Calculated properties

- NiCu5 (P2/m): PBEsol formation energy from the elements 0.0 eV/atom
- Ba2CdSe2F2 (P-4m2): PET-MAD-S 1.6 (machine-learned potential) lowest ω_opt(Γ) (< 0 if imaginary) 60.87 cm-1
- Mg13Co (C2/m): r2SCAN-L D(E) averaged from about 0.4 eV below to about 0.4 eV above EF 0.412 states/eV per atom
- Cr2S2BrCl (Pmm2): r2SCAN+rVV10 shifted to the HSE06 gap refractive index in the long-wavelength limit 2.62, high-frequency relative permittivity 6.84, n(589 nm) 3.18, long-wavelength birefringence 0.563, birefringence Δn at 589 nm 1.564, absorption threshold for vertical transitions at α = 1 μm⁻¹ 1.83 eV
- Sr5Ga6O14 (P21/c), interstitial Ga, in the growth that favours it most: r2SCAN with HSE06 band edges (remark: further charges may be stable) defect formation energy at mid-gap 1.74 eV
- Ba2CaYCo8O14 (P1): r2SCAN+U C45 0.9 GPa, C46 -3.7 GPa, C56 1.4 GPa
- TiS3 (P21/m): r2SCAN+D4 interlayer sliding barrier 2.28 meV/Å², interlayer slip barrier (harder-to-shear interface if there are two) 2.28 meV/Å²
- Sc4AsSb2Bi (P2/m): HSE06 D(E) averaged from about 0.2 eV below to about 0.2 eV above EF 0.102 states/eV per atom
- CdGaF5·7H2O (P-1): r2SCAN+rVV10 principal EFG component Vzz at the Cd site 1.49 ×10²¹ V/m², EFG asymmetry (Cd) 0.68, principal EFG component Vzz at the Ga site 1.90 ×10²¹ V/m², EFG asymmetry (Ga) 0.10, absolute value of the nuclear quadrupole coupling constant of gallium 7.84 MHz, highest nuclear quadrupole resonance frequency of gallium 3.93 MHz
- CaNi2Al9 (P6/mmm): r2SCAN average partial charge on calcium by Bader partitioning 1.37 e, average partial charge on nickel by Bader partitioning -4.72 e, average partial charge on aluminum by Bader partitioning 0.90 e
- TaNb5Mo6 (C2/m): HSE06 D(E) averaged from about 0.4 eV below to about 0.4 eV above EF 0.602 states/eV per atom
- La3Ir2Ga4 (C2/m): r2SCAN Fermi-level DOS including spin-orbit effects 0.67 per eV per atom
- CuSn4 (Ccce), -1% uniaxial strain along [010]: PET-MAD-S 1.6 (machine-learned potential) (remark: doubtful) lowest ω_opt(Γ) (< 0 if imaginary) 25.32 cm-1
- Ag6Ga3Al2 (R-3m): r2SCAN Im ε_inter at ħω = 3 eV 7.6, Im ε_inter at ħω = 5 eV 4.5
- DySI (Pmmn): r2SCAN+rVV10 and r2SCAN electron polaron coupling constant α 2.12, polaron binding energy for electrons 58 meV, effective mass of the electron polaron 1.1 mₑ, effective longitudinal optical phonon frequency 27 meV
- TaO2 (P21/c): r2SCAN principal EFG component Vzz at the Ta site -8.62 ×10²¹ V/m², EFG asymmetry (Ta) 0.68, absolute value of the nuclear quadrupole coupling constant of tantalum 661 MHz, highest nuclear quadrupole resonance frequency of tantalum 135 MHz
- LaMn2Ge2 (I4/mmm): r2SCAN C11 163 GPa, C12 33.7 GPa, C13 48.5 GPa, C33 127 GPa, C44 61.2 GPa, C66 54.2 GPa
- LaMgPd2Ga2 (P-3m1): r2SCAN ε1 at 633 nm -9.5, imaginary part of the dielectric function at 633 nm 15
- Cs2KIrO6 (Fm-3m): r2SCAN formation energy from the elements -1.1 eV/atom
- diamond-cubic Ge, interstitial iron (Fe_i) diffusion, q = +1, unpaired electrons: 3: r2SCAN (remark: The search reached its limit of time before it had tried every likely hop, so a lower path is likelier than usual) 3D migration energy barrier Em 0.29 eV
- Al5N2P2Sb (R3m), +0.75% uniaxial strain along [11-20]: r2SCAN volume 17 Å3/atom
- Fe5Si2B (I4/mcm): r2SCAN formation energy from the elements -0.2 eV/atom
- NbNi3 (Pm-3m): PET-OMat-S (machine-learned potential) lowest ω_opt(Γ) (< 0 if imaginary) 143.4 cm-1
- Sc2Pt9Au (P4/mmm): r2SCAN density of states at the Fermi energy 0.87 per eV per atom
- SrSn3Se4 (Pm): r2SCAN+rVV10 average vibrational frequency of the strontium atoms 107 cm-1, average vibrational frequency of the tin atoms 89 cm-1, average vibrational frequency of the selenium atoms 122 cm-1
- PdU2S4 (Fdd2), (011) surface, ending in S over Pd and, on the other side, ending in S over S and U: r2SCAN mean surface energy γ 0.56 J/m2, average tensile surface stress (τ11 + τ22)/2 1.8 N/m
- Mg2Pd9In (P4/mmm), tin replacing indium, 1 in 4: PBEsol substitutional energy -0.4 eV
- TiV3C2N2 (I4/mmm): r2SCAN+SOC (remark: doubtful: it includes the strain energy of another functional's geometry) formation energy from the elements -1.1 eV/atom
- Sr3CdO4 (Cmmm): r2SCAN shifted to the HSE06 gap refractive index n along [100] at λ = 589 nm 1.97, n (E ∥ b, λ = 589 nm) 1.98, index of refraction for c-polarized light (589 nm) 1.99
- Mn6FeAlO2 (Fm-3m): PBEsol+DMFT maximum dynamically screened moment of a d shell in the paramagnetic state 3.223 μ_B, largest instantaneous d-shell moment m_inst 3.466 μ_B
- V2W5C2N5 (P3m1): HSE06 D(E) averaged from about 0.4 eV below to about 0.4 eV above EF 0.257 states/eV per atom
- ordered GaSb0.5P0.5 (I-42d), carbon replacing phosphorus, in the growth that favours it most: r2SCAN with HSE06 band edges defect formation energy at mid-gap 1.25 eV